Computed values

Fe5Sn7 (I4mm) by r²SCAN -> shear modulus G 40 GPa, Young's modulus E 99 GPa
cesium rubidium niobium chloride (CsRbNbCl₆) (P3̄1c, No. 163) by HSE06 -> computed E_gap 1.63 eV
aluminum rhodium fluoride (AlRhF₆) (Fm3̄m, No. 225) by r²SCAN -> magnetization M 0.00 Bohr magnetons per atom
copper chromium oxide (Cu₆CrO₈) (Pm3̄, No. 200) by r2SCAN+U -> root-mean-square displacement of Cu along one axis at 298 K 0.073 Å, root-mean-square displacement of Cr along one axis at 298 K 0.069 Å, root-mean-square displacement of O along one axis at 298 K 0.081 Å